Simulation summary

Formula & Symmetry & Functional & Result \\
\hline
Y2Ru2Ga & Immm & PBEsol+DMFT & electronic specific-heat coefficient γ 11.485 mJ/(mol K²) \\
Sc4TiN4 & #87 & r2SCAN & vibrational entropy at 50 K 2.7 J/(mol K); vibrational entropy at 100 K 20.7 J/(mol K); vibrational entropy at 200 K 83.7 J/(mol K); vibrational entropy at 298 K 144.9 J/(mol K); vibrational entropy at 600 K 280.8 J/(mol K); vibrational entropy at 1000 K 390.6 J/(mol K) \\